Simulation summary

CdFe2SiP in I4mm / r2SCAN+rVV10 / volume of the unit cell 134.2 Å³ / number of atoms in the cell 10 / volume per atom 13.42 Å³
Sn3Pb5 in P-43m / r²SCAN / unit cell volume (8 atoms) 316.0 Å³
N4O3Si3Y2 melilite / WC / unit cell volume (Z = 2) 281.3 Å³
CGe5PbSi in Pmm2 / GGA-PBEsol / unit cell volume (Z = 1) 167.2 Å³
N4RuTiW2 in Amm2 / AM05 / cell volume (Z = 2) 157.4 Å³
Ti2ZnN in R-3m / PET-MAD-S 1.6 (machine-learned potential) / conventional cell volume (hexagonal axes, Z = 3) 154.4 Å³ / volume per atom 12.86 Å³
As2BaMgO7 in P21/c / r2SCAN+rVV10 / unit-cell volume (44 atoms) 638.0 Å³
β-LiAl in Fd-3m / GGA-PBE / volume of the unit cell (16 atoms) 257.1 Å³
Mn4FeNi3 in Pmmm / GGA-PBEsol / unit-cell volume 92.40 Å³ / number of formula units Z 1 / volume per atom 11.55 Å³
Rb2Ti(PO4)2 in P-3 / r²SCAN / volume of the unit cell (Z = 1) 207.7 Å³ / volume per atom 15.98 Å³
ordered InP0.5Sb0.5 in P-4m2 / PBE+D4 / unit-cell volume (4 atoms) 121.2 Å³
BaCsP in P4/nmm / r²SCAN / unit cell volume 258.4 Å³ / number of formula units Z 2 / volume per atom 43.06 Å³
half-Heusler YAuSn in F-43m / rev-vdW-DF2 / volume of the conventional unit cell 304.0 Å³ / number of formula units Z 4 / volume per atom 25.33 Å³
FMn3O12Sr5 in P63/m / r2SCAN+U / cell volume (Z = 2) 634.2 Å³
AlBi2O6Sc in R3 / GGA-PBEsol / unit cell volume (hexagonal axes, Z = 3) 432.9 Å³
C5Si7 in P3m1 / GFN1-xTB (tight binding) / cell volume V 154.6 Å³ / number of formula units Z 1
Cd3Te5Zn2 in I-4m2 / r²SCAN / conventional cell volume 649.5 Å³ / number of formula units Z 2
CaSn2 in Cmcm / r²SCAN / volume of the conventional unit cell 332.0 Å³ / number of atoms in the cell 12
Ca2O6PbTi in P4/mmm / TPSS / unit cell volume (10 atoms) 135.1 Å³
CsCl-type cobalt monoaluminide / AM05 / conventional cell volume 22.37 Å³ / number of formula units Z 1
CaOS in Imm2 / HSE / unit cell volume 110.1 Å³ / number of atoms in the cell 6
Au (gold) in Im-3m / PW91 / cell volume (2 atoms) 35.76 Å³
defect chalcopyrite Al2HgTe4 / MACE-MPA-0+D3(BJ) (machine-learned potential) / unit-cell volume 450.3 Å³ / number of formula units Z 2
CuPt2Zn in Pmmm / WC / unit cell volume (4 atoms) 54.55 Å³
NbSiSb in P4/nmm / BLYP / conventional cell volume (6 atoms) 118.3 Å³
Br6NaRh in R-3 / rMS-RPBEl / conventional cell volume (hexagonal axes, 24 atoms) 765.5 Å³
CaCu2S2 in P-3m1 / r²SCAN / unit cell volume 85.45 Å³ / number of atoms in the cell 5
MgPbSe6Sn4 in P2/m / SCAN+rVV10 / cell volume 316.5 Å³ / number of formula units Z 1 / volume per atom 26.38 Å³
Sr2CuO2Cl2 (SCOC) in I4/mmm / GGA-PBEsol / volume of the conventional unit cell 241.0 Å³ / number of atoms in the cell 14
Y2Al2C3 in R-3m / r²SCAN / cell volume V (hexagonal axes, Z = 3) 292.9 Å³
CsGaP2 in P21 / r²SCAN / volume of the unit cell (8 atoms) 223.0 Å³
Al3CoNi2 in P-3m1 / r²SCAN / cell volume 69.62 Å³ / number of atoms in the cell 6